When CsRbMgFeH$_{6}$ (P3m1) is calculated with HSE06+BSE, the spectral position of the lowest-energy bright exciton is 2.920 eV.